Ti$_{5}$Pt$_{4}$Au intermetallic (P4/mmm, #123) / HSE12s / cell volume (Z = 1) 153.6 Å³
MoReS4 (P-3m1) / PBE+D3(BJ) / cell volume 204.6 Å³ / number of atoms in the cell 12
Zn2Sc2Zr (I4/mmm) / TM / cell volume 193.8 Å³ / number of atoms in the cell 10 / volume per atom 19.38 Å³
BaSbO$_{3}$ (R$\bar{3}$, #148) / r²SCAN / cell volume (hexagonal axes, 30 atoms) 457.9 Å³
Os$_{2}$AsP$_{3}$ (Pm, #6) / r²SCAN / cell volume 92.04 Å³ / number of atoms in the cell 6
silver scandium indium selenide Ag$_{3}$Sc$_{2}$InSe$_{6}$ (C2/m, #12) / optB88-vdW / cell volume (Z = 2) 665.4 Å³ / volume per atom 27.73 Å³
NbSe2 (R-3m) / rVV10 / cell volume (hexagonal axes) 412.3 Å³ / number of atoms in the cell 18
beryllium platinum sulfide BePtS$_{2}$ (P4$_{2}$/mmc, #131) / r²SCAN / cell volume (8 atoms) 132.9 Å³
Sc4ZrPd5 (P4/mmm) / r²SCAN / cell volume (10 atoms) 180.1 Å³
strontium molybdenum nitride Sr$_{3}$Mo$_{2}$N$_{6}$ (Imm2, #44) / r²SCAN / cell volume 351.6 Å³ / number of formula units Z 2
rubidium platinum selenide Rb$_{2}$Pt$_{3}$Se$_{4}$ (Fmmm, #69) / vdW-DF-cx / cell volume (Z = 4) 964.6 Å³
Cu$_{5}$Cs$_{18}$O$_{6}$Te$_{6}$ (P1, #1) / r²SCAN / cell volume (Z = 1) 1377 Å³ / volume per atom 39.34 Å³
lithium scandium telluride LiScTe$_{2}$ (R$\bar{3}$m, #166) / r²SCAN / cell volume (hexagonal axes, 12 atoms) 314.9 Å³ / volume per atom 26.24 Å³
cotunnite-type BaH$_{2}$ / GGA-PBEsol / cell volume 213.9 Å³ / number of atoms in the cell 12
AlGa$_{2}$BN$_{4}$ (P$\bar{4}$2m, #111) / SOGGA / cell volume (8 atoms) 76.13 Å³
Zr6ReOs2 (Cmcm) / revTPSS / cell volume 680.4 Å³ / number of atoms in the cell 36 / volume per atom 18.90 Å³
strontium oxide SrO (P6$_{3}$/mmc, #194) / PET-OMAD-S (machine-learned potential) / cell volume (Z = 2) 79.34 Å³
strontium scandium titanium oxide SrSc$_{2}$TiO$_{6}$ (R32, #155) / MACE-MPA-0 (machine-learned potential) / cell volume (hexagonal axes, 30 atoms) 388.8 Å³
B2 AlRh (Pm$\bar{3}$m, #221) / CHGNet 0.3.0 (machine-learned potential) / cell volume (2 atoms) 27.14 Å³
NaGaO2 (Pna21) / GGA-PBEsol / cell volume (16 atoms) 211.1 Å³
hcp Tc (P6$_{3}$/mmc, #194) / vdW-DF2 / cell volume 30.94 Å³ / number of atoms in the cell 2 / volume per atom 15.47 Å³
CuTaO3F (P-1) / r²SCAN / cell volume 149.9 Å³ / number of atoms in the cell 12
calcium tin germanide CaSnGe$_{2}$ (P4/mmm, #123) / GGA-PBEsol / cell volume (Z = 1) 86.37 Å³
SrBa$_{3}$S$_{2}$H$_{4}$ (Cm, #8) / r²SCAN / cell volume 493.5 Å³ / number of formula units Z 2
zinc-blende CdS (F-43m) / r²SCAN / cell volume (8 atoms) 203.1 Å³
CrB-type ScSi (Cmcm) / r²SCAN / cell volume 144.7 Å³ / number of formula units Z 4 / volume per atom 18.09 Å³
Pd$_{2}$GeSi (P4mm, #99) / GGA-PBE / cell volume 61.59 Å³ / number of formula units Z 1
WRh intermetallic (Pmma, #51) / r²SCAN / cell volume (4 atoms) 58.44 Å³
francium lithium sulfide FrLi$_{3}$S$_{2}$ (P$\bar{3}$m1, #164) / rSCAN / cell volume 203.1 Å³ / number of atoms in the cell 6
TiLa$_{2}$N$_{2}$Te$_{2}$ (I4/mmm, #139) / PET-OMAD-S (machine-learned potential) / cell volume (14 atoms) 297.0 Å³
strontium cobalt manganese oxide Sr$_{2}$CoMnO$_{6}$ (P4/mmm, #123) / r²SCAN+U / cell volume 112.0 Å³ / number of atoms in the cell 10
Ta$_{5}$TiC$_{2}$N (Cm, #8) / r²SCAN / cell volume (18 atoms) 242.8 Å³